- alpha-quartz SiO2, C-on-O substitution next to a F-on-O substitution: HSE (remark: C_O–F_O(-1) has rearranged away from the named sites) net spin magnetic moment ms at defect charge -1 0 μ_B
- TiCr5 in No. 12, (010) biaxial strain, ε = -2.4%: HSEsol lowest Γ-point phonon frequency excluding acoustic modes (imaginary reported as negative) 224.9 cm^-1
- CeNiCl6 in No. 162: r²SCAN+U+rVV10 energy above the ground-state hull 94 meV/atom, mass density 3.19 g cm⁻³
- Sr2MnAsO6 in No. 87: HSE largest magnitude of the magnetisation integrated over one Mn-centred atomic sphere 3.31 μ_B
- Zr2AlN3 in No. 71: r²SCAN mean atomic volume 11.0 Å^3/atom
- NaRhS2 in P-3m1, +2% uniaxial strain along [11-20]: GGA-PBEsol lowest Γ-point phonon frequency excluding acoustic modes (imaginary reported as negative) 121.3 cm^-1
- Na2LaScSeS3 in No. 6, (010) biaxial strain, ε = +2%: r²SCAN50 mean atomic volume 24.1 Å^3/atom
- Pb3Cd2S5 in No. 139: r²SCAN electron effective mass m* 0.27 m0